First-principles data

Ba3Bi4O12 [Pmm2]; r²SCAN; bulk modulus K: 119 GPa
Cu<sub>2</sub>MgO<sub>4</sub> [I4<sub>1</sub>/amd, no. 141], ISPIN = 1; r2SCAN+U; bulk modulus K: 84 GPa
MgZrPd<sub>2</sub> [P4/mmm, no. 123]; r²SCAN (remark: doubtful); bulk modulus K: 72 GPa
Sr<sub>5</sub>V<sub>3</sub>O<sub>13</sub> [P-3, no. 147]; r²SCAN; bulk modulus K: 75 GPa
La<sub>3</sub>Si<sub>5</sub> [Cmcm, no. 63]; r²SCAN; bulk modulus K: 78 GPa
C<sub>6</sub>H<sub>6</sub>BrCdNO<sub>3</sub> [P-1, no. 2]; r2SCAN+rVV10; bulk modulus K: 18 GPa
ZrGe<sub>3</sub> [Cmcm, no. 63]; PET-MAD-S 1.6 (machine-learned potential); bulk modulus K: 102 GPa
Sm<sub>3</sub>OsO<sub>7</sub> [Cmcm, no. 63]; r²SCAN; bulk modulus K: 148 GPa
copper cadmium germanium selenide (Cu<sub>2</sub>CdGeSe<sub>4</sub>) [Pc, no. 7]; r²SCAN; bulk modulus K: 62 GPa
SrNiCu<sub>2</sub> [R3m, no. 160]; PET-OMat-S (machine-learned potential); bulk modulus K: 60 GPa
V<sub>9</sub>Te<sub>8</sub> [P1, no. 1]; r2SCAN+rVV10; bulk modulus K: 50 GPa
lithium hexafluorohafnate (Li<sub>2</sub>HfF<sub>6</sub>) [P-31m, no. 162]; r²SCAN; bulk modulus K: 67 GPa